Simulation summary

AgZn2InSe4 (I-42m), on the lattice of AgZn2InS4 | HSE | calculated VBM–CBM gap: 1.89 eV
GaHfSe (P4/nmm) | r²SCAN | abs(CQ) for Hf: 328 MHz | highest zero-field quadrupole resonance frequency of the Hf nuclei: 70.4 MHz | zz component of the Se electric-field-gradient tensor in its principal axis system: -3.29 ×10²¹ V/m² | EFG asymmetry (Se): 0.00
MnFeF4 (Pnc2) | r2SCAN+U | number of 3d electrons per manganese atom in filled states: 5.1 | band center ε_3d − E_VBM of occupied Mn states: -2.60 eV | number of 3d electrons per iron atom in filled states: 6.1 | band center ε_3d − E_VBM of occupied Fe states: -3.38 eV | number of 2p electrons per fluorine atom in filled states: 5.7 | band center ε_2p − E_VBM of occupied F states: -5.44 eV
ZrBr3 (P6_3/mcm) | r2SCAN+rVV10 | B: 14 GPa
LaTeCl (P4/nmm) | r2SCAN+rVV10 | electron density-of-states effective mass: 0.47 m_e | effective density of states at the conduction band edge at 300 K: 8e+18 cm⁻³ | CB1–CB2 separation: 0.96 eV | valence-band hole effective mass: 0.97 m_e | hole DOS effective mass: 1.2 m_e | effective density of states for holes at T = 300 K: 3.2e+19 cm⁻³
Zn2SnSiAs4 (I-42m) | r2SCAN + SOC (remark: The undoped crystal's own electrons and holes change the coefficient by 10 μV/K or more up to 10¹⁹ per cm³ at 600 K and up to 10¹⁹ at 900 K, and the second set's often at heavier doping and lower temperature too. Those values, of which some even have their sign reversed, hang on the gap, and on giving electrons and holes the same relaxation time. r2SCAN usually makes a gap too narrow. HSE06 gives these bands a gap of 0.69 eV) | undoped thermopower at 300 K with ∇T along a: -266 μV/K | undoped thermopower at 600 K with ∇T along a: -179 μV/K | undoped thermopower at 900 K with ∇T along a: -133 μV/K | Seebeck coefficient Sc of the undoped material at 300 K: -217 μV/K | Seebeck coefficient Sc of the undoped material at 600 K: -93 μV/K | Seebeck coefficient Sc of the undoped material at 900 K: -31 μV/K
CrPd14Sn (P4/mmm) | r²SCAN | net magnetization: 0.19 μB/atom
Nb7Ru (I4/mmm) | LDA (VWN) | N(E) within ~0.2 eV of EF: 0.819 states/eV per atom
cubic SiC2N4(110) on tetragonal CuAlSe2(110) | r2SCAN+rVV10 | separation work: 0.580 J/m^2 | shortest film–substrate distance: 1.79 Å | dipole potential step across the interface: -0.453 eV
ZrSnO4 (Cmmm) | r2SCAN with independent particles and HSE06's gap | Abbe number: 38.2 | difference in optical absorption threshold between polarizations: 1.03 eV | independent-particle electronic dielectric constant: 3.97 | theoretical maximum solar cell efficiency for a film 500 nm thick: 0.0 % | α(589 nm): 0.00 per μm
Na2Co2(C2O4)3·2H2O (P2_1/c) | r2SCAN+U+rVV10 | E_above_hull: 76 meV atom⁻¹ | mass per unit volume: 2.53 g cm⁻³
SrSnS3 (Pnma), self-trapped electron | r²SCAN (remark: no self-trapped carrier was found) | self-trapping energy: 0.00 eV
rhombohedral RbHoSe2(10-11)/tetragonal AgGaS2(110) heterointerface | r2SCAN+rVV10 with HSE06 band edges (remark: 4f levels left out) | band offset VBM(film) − VBM(substrate): 0.19 eV | band offset CBM(film) − CBM(substrate): 0.48 eV
Cu2TlBSe4 (I-4) | TASK | calculated VBM–CBM gap: 0.38 eV
Sr5Sn2Ge (Fmmm) | r²SCAN | volume: 36.3 Å3/atom
Li2PdGa (F-43m) | GGA-PBEsol | formation energy from the elements: -0.54 eV atom⁻¹
SrMn7O12 (Im-3), (1 0 0) slab, 3 O (out of 4 O) termination above 4 Mn | r²SCAN | work function: 5.07 eV
Y6AgTe5 (C2/m) | r2SCAN+rVV10 | DOS(EF) (with SOC): 0.36 per eV per atom
Ta2NiRh2 (Cmc21) | r²SCAN | DOS(EF) (with SOC): 0.44 per eV per atom | atomisation energy per atom including spin-orbit effects: 6.46 eV atom⁻¹
TiRhPd (P6_3/mmc) | r²SCAN | mean atoms-in-molecules (AIM) basin volume for Ti: 9.3 Å3 | mean atoms-in-molecules (AIM) basin volume for Rh: 18.0 Å3 | mean atoms-in-molecules (AIM) basin volume for Pd: 16.7 Å3
TiAg2Al5 (Pmma) | r²SCAN | volume: 16.0 Å3/atom
crystalline ScTiN2 gate electrode on a-HfO2, with 7 interfacial O atoms per nm² | r2SCAN with HSE06 band edges (remark: a learned potential made the glass; doubtful) | hole barrier height: 4.604 eV
HfIrCuIn (F-43m) | r²SCAN | real part of the dielectric constant at a wavelength of 633 nm: 2.2 | imaginary part of the dielectric constant at a wavelength of 633 nm: 14
Tl2InGaBr4 (P2/m) | r2SCAN+rVV10 | abs(CQ) for Ga: 0.890 MHz | highest zero-field quadrupole resonance frequency of the Ga nuclei: 0.448 MHz